Simulation summary

When SiO2 in Ia-3 is calculated with a learned potential, harmonic, at constant volume, without any electrons' part, on a structure that the potential relaxed and DFT didn't, the constant-volume heat capacity C_V at 298 K (MLIP, harmonic approximation) is 43.5 J/(mol K). Experimentally, SiO2 (amorphous, vitreous silica) has a heat capacity of 44.4 J/(mol K) (300 K).
When ZrRuP2 in Pbcn is calculated with PET-MAD, harmonic, at constant volume, on a structure that the potential relaxed and DFT didn't, the constant-volume heat capacity C_V at 298 K (MLIP, harmonic approximation) is 88.4 J/(mol K).
When Ru2Cu3 in P2/m is calculated with PET-MAD, harmonic, at constant volume, on a structure that the potential relaxed and DFT didn't, the constant-volume heat capacity C_V at 298 K (MLIP, harmonic approximation) is 117.5 J/(mol K).
We ran PET-MAD, harmonic, at constant volume, on a structure that the potential relaxed and DFT didn't on NbAsO3 in P-1 and found that its constant-volume heat capacity C_V at 298 K (MLIP, harmonic approximation) is 99.0 J/(mol K).